DFT results

Task: estimate the HSE06 result for the (101) facet of rubidium tetrathiotungstate (space group No. 62) (Rb termination above 2 S and S, from the bulk band edges).
Answer: conduction band minimum below the vacuum level 2.76 eV

Task: estimate the HSE06 result for the (110) facet of zinc aluminum selenide (space group No. 82) (half a plane of AlSe2 termination above ZnAlSe2, from the bulk band edges).
Answer: conduction band minimum below the vacuum level 3.91 eV

Q: What does HSE06 give for the (011) facet of dipotassium dodecafluorododecaborate (space group No. 15) (F (out of B2F) termination above half a plane of F, F (out of 3 F), B, B, BF, F, 2 F (out of 3 F), half a plane of F, 2 B (out of B2F) and BF, from the bulk band edges)?
A: The conduction band minimum below the vacuum level is 4.21 eV.

Q: What does HSE06 give for the (100) surface of Sc2IrO6 (space group P42/mnm) (ending in O over 2 O, from the bulk band edges)?
A: The conduction band minimum below the vacuum level is 6.67 eV.

Task: estimate the r²SCAN result for the (010) facet of α-bismuth sesquioxide (O termination above Bi, from the bulk band edges).
Answer: conduction band minimum below the vacuum level 2.50 eV

Q: What does r²SCAN give for the (100) facet of Zn5S3Se2 (space group No. 44) (5.8-Å-thick slab)?
A: The conduction band minimum below the vacuum level is 3.43 eV.

Q: What does HSE06 give for the (101) facet of Ti2Pd2InBi (space group No. 122) (TiBi termination above Pd and TiIn, from the bulk band edges)?
A: The conduction band minimum below the vacuum level is 3.69 eV.

Task: estimate the r²SCAN result for the (100) surface of Sc2W3O12 (space group Pbcn) (ending in O over O and WO, from the bulk band edges).
Answer: conduction band minimum below the vacuum level 4.06 eV

Task: estimate the r²SCAN result for the (110) facet of MgZn2S3 (space group No. 36) (MgZnS2 termination above Zn2S2, from the bulk band edges).
Answer: conduction band minimum below the vacuum level 3.06 eV

Task: estimate the HSE06 result for the (11-20) facet of Ni2InSbO6 (space group No. 146) (O termination above O and O, from the bulk band edges).
Answer: conduction band minimum below the vacuum level 5.48 eV

Q: What does HSE06 give for the (010) facet of MgCdTe2 (space group No. 8) (MgCdTe2 termination above MgCdTe2, from the bulk band edges)?
A: The conduction band minimum below the vacuum level is 3.67 eV.

Task: estimate the r²SCAN result for the (001) facet of SrCuO2(O2) (space group No. 2) (O termination above O and SrO, from the bulk band edges).
Answer: conduction band minimum below the vacuum level 4.20 eV

Q: What does HSE06 give for the (110) facet of sanbornite (barium disilicate) (O termination above O and SiO, from the bulk band edges)?
A: The conduction band minimum below the vacuum level is 1.86 eV.

Task: estimate the sX-LDA result for the (100) facet of AgTlI2 (space group No. 140) (8.2-Å-thick slab).
Answer: conduction band minimum below the vacuum level 4.39 eV

Task: estimate the HSE06 result for the (001) facet of MgGa2TeSe3 (space group No. 1) (half a plane of Ga termination above Te, from the bulk band edges).
Answer: conduction band minimum below the vacuum level 3.30 eV

Q: What does LDA give for the (001) facet of RbK2H2F (space group No. 139) (8.4-Å-thick slab)?
A: The conduction band minimum below the vacuum level is 1.01 eV.